DFT results

Task: estimate the DFT (LDA) result for MgGa2HfO6 (space group R3) (+3% uniaxial strain along [0001]).
Answer: calculated direct band gap 3.344 eV

Q: What does r²SCAN and r²SCAN+rVV10 give for MgCd₄Se₅ (space group R3m)?
A: The max. EO coefficient rij is 4.03 pm/V, the maximum n³r is 58.8 pm/V and the largest n³r divided by the dielectric constant along the field is 6.47 pm/V.

Task: estimate the DFT (r2SCAN) result for Ta2Ga (space group I4/mcm).
Answer: B0 204 GPa

Q: What does r²SCAN+rVV10 give for amorphous WO (atomic ratio W:O = 25:75) (remark: a learned potential made the glass; the cells have voids)?
A: The mean Z*_O is -1.81 e and the mean Z*_W is 5.43 e.

Task: estimate the r²SCAN+U result for K₂AgFeF₆ (space group Fm3̄m).
Answer: zz component of the K electric-field-gradient tensor in its principal axis system 0.00 ×10²¹ V/m², zz component of the Ag electric-field-gradient tensor in its principal axis system 0.16 ×10²¹ V/m², EFG asymmetry (Ag) 0.00, zz component of the Fe electric-field-gradient tensor in its principal axis system -0.018 ×10²¹ V/m², EFG asymmetry (Fe) 0.00 and zz component of the F electric-field-gradient tensor in its principal axis system 7.55 ×10²¹ V/m²

Task: estimate the r²SCAN+rVV10 result for CaAsI (space group P2₁/m).
Answer: solar absorptivity of the opaque material 67 %, T_vis of a 10 nm film 46 %, width of the hyperbolic region 0.00 eV and absorptive part ε2 of the interband dielectric function averaged from 800 to 2500 nm 7.8

Task: estimate the DFT (r2SCAN) result for Ag₂HgGeSe₄ (space group Pmn2₁) ((001) plane strained biaxially by -1%).
Answer: largest Hg–ligand distance in the first coordination shell 2.723 Å and lattice strain perpendicular to the (001) planes 0.877 %

Q: What does DFT (r2SCAN) give for Ra4Ni3CoS8 (space group Amm2)?
A: The formation enthalpy is -1.4 eV per atom.

Q: What does DFT (r2SCAN) give for TiO(SeO4) (space group Pnma)?
A: The average Bader volume of Ti is 7.0 Å^3, the average Bader volume of Se is 8.2 Å^3 and the average Bader volume of O is 16.4 Å^3.

Task: estimate the r²SCAN+U shifted to the HSE06 gap result for Ba₂MgMo₄O₁₀(SeO₃)₄ (space group P1).
Answer: long-wavelength index of refraction 2.02, clamped-ion dielectric permittivity ε(∞) 4.07, index of refraction at 589 nm 2.09, Δn(λ → ∞) 0.072, 589 nm birefringence 0.095 and threshold energy for direct absorption of 1 per micrometer 2.02 eV

Q: What does DFT (r2SCAN) give for a (101̄0) slab of beryllium selenide (BeSe) (space group P6₃/mmc) (Se termination above 2 Be)?
A: The outward shift δz of outer Se atoms with respect to mid-slab is 0.06 Å.

Q: What does DFT (r2SCAN) give for BaAgAu₂Zn (space group I4̄m2)?
A: The atomic volume is 24 A^3/atom.